Calculations on Na3VO2(HIO6)·5H2O (#2) with r2SCAN+rVV10 yield a principal EFG component V_zz at the V site of -5.07 ×10²¹ V/m², an EFG asymmetry parameter η at the V site of 0.27, an absolute value of the nuclear quadrupole coupling constant of vanadium of 6.38 MHz, a highest-frequency V NQR line of 1.36 MHz, a principal EFG component V_zz at the I site of 12.3 ×10²¹ V/m² and an EFG asymmetry parameter η at the I site of 0.17.
With r²SCAN, we obtain for Ca4ZnTe5 (#166) an effective mass of electrons of 0.49 m_e.
With r2SCAN+rVV10, we obtain for Zr(SeO3)2 (#164) an atomic volume of 16 A^3/atom.
With r²SCAN, we obtain for La5Co2Te (#140) a ρ × λ (worst axis) of 46.4 ×10⁻¹⁶ Ω m² and a transport spin polarisation of -9 %.
With r2SCAN+rVV10, we obtain for Sr4CuSbTe3 (#194) a total magnetic moment per atom of 0.0 μB per atom.
Calculations on ZrCo4B4 (P42/n) with r²SCAN yield a number of electrons in occupied 4d states per Zr atom of 2.9, a Zr 4d-band center vs. E_F (occupied states) of -3.34 eV, a number of electrons in occupied 3d states per Co atom of 7.8, a Co 3d-band center vs. E_F (occupied states) of -2.62 eV, a number of electrons in occupied 2p states per B atom of 2.7 and a B 2p-band center vs. E_F (occupied states) of -4.86 eV.
Calculations on Zr2Si on Si(001), with segregated N with r2SCAN with HSE06 band edges (remark: this method failed its lab check) yield an n-type Schottky barrier of 0.39 eV and a p-type Schottky barrier of 0.73 eV.
Calculations on YZrGa6 (#123) with r²SCAN yield a ρ × λ (worst axis) of 14.8 ×10⁻¹⁶ Ω m².
With GGA-PBEsol, we obtain for RbMnVBr6 (#149) (remark: without LO-TO splitting) a maximum zone-center phonon frequency (no LO-TO splitting) of 259 1/cm.
Calculations on the v_{Se} defect in Sr2Si2Se5 (#14) (Wyckoff 4e, x = 0.09, y = 0.08, z = 0.94) with HSE06 (remark: further charges may be stable) yield a (+2/0) CTL above the VBM of 0.76 eV, a (+2/0) CTL below the CBM of 2.09 eV, a (0/−2) CTL above the VBM of 2.42 eV and a (0/−2) CTL below the CBM of 0.43 eV.
With r2SCAN+rVV10 with HSE06 band edges, we obtain for a cubic TiC(100)/cubic Ge(100) Schottky contact (remark: this method failed a lab check: a barrier's change between two metals on one substrate) an n-type Schottky barrier of 0.492 eV and a p-type Schottky barrier of 0.179 eV.
With GAM, we obtain for SrAuZnGa2 (#119) a calculated band gap of 0.0 eV.
Calculations on the B2 LiTl(110)/cubic RuGe(110) interface with r2SCAN+rVV10 yield a shortest interatomic distance across the interface of 2.51 angstrom and a dipole-induced potential shift at the interface of -1.58 eV.
Calculations on CaNi2Ga2B (#123) with r²SCAN yield a number of electrons in occupied 2p states per B atom of 2.6 and a B 2p-band center vs. E_F (occupied states) of -3.87 eV.
With r2SCAN+rVV10, we obtain for Rb3Bi2Cl6F3 (P-3m1) an in-plane (ab) electron effective mass of 0.59 m_e and an electron effective mass along [001] of 1.1 m_e.
With r2SCAN + SOC, we obtain for holes in MoO3 (Pna21) a thermoelectric power at 900 K and a carrier density of 1e+18 cm⁻³ of 879 μV K⁻¹, a thermoelectric power at 900 K and a carrier density of 1e+19 cm⁻³ of 681 μV K⁻¹, a thermoelectric power at 900 K and a carrier density of 1e+20 cm⁻³ of 482 μV K⁻¹ and a thermoelectric power at 900 K and a carrier density of 1e+21 cm⁻³ of 283 μV K⁻¹.
With r2SCAN+rVV10, we obtain for TlTe (#140) a σ_abs/V for a small spherical nanoparticle in water at λ = 400–700 nm of 13 μm²/μm³ and a σ_abs/V for a small spherical nanoparticle in water at λ = 700–1350 nm of 4.7 μm²/μm³.
With r2SCAN+rVV10, we obtain for the (001) Rb2WS4 surface (#62) (Rb termination above 2 S) a surface energy of 0.2 J m⁻².
Calculations on As 3d5/2 core-level photoemission in LaAs2 (#9) with HSE06 yield a binding energy relative to the valence band maximum of 39.76 eV.
Calculations on the (0001) HfPdGa surface (#190) (Hf3Pd termination above Pd) with r²SCAN yield a work function Φ of 3.9 eV.
Calculations on Hf2PtAl3 (#194) with r²SCAN yield a ρ × λ (worst axis) of 33.8 ×10⁻¹⁶ Ω m².
Calculations on Ba3LaScS6 (#167) with HSE06 yield a calculated band gap of 3.0 eV.
Calculations on YPd2ZnGa2 (#164) with PET-OMat-S (machine-learned potential) yield an elastic constant C44 of 36.11 GPa, a ν_H of 0.365, a longitudinal sound velocity v_l (polycrystalline) of 4.128 km s⁻¹, a polycrystalline transverse sound velocity of 1.902 km s⁻¹ and a θ_D^el of 243.8 K.
With r²SCAN, we obtain for Sc4TiN4 (#87) a density of 4.26 g/cm3, an energy above the lowest-energy combination of other phases of 69 meV atom⁻¹, an atomisation energy per atom of 6.32 eV per atom and a Fermi-level density of states of 0.34 per eV per atom.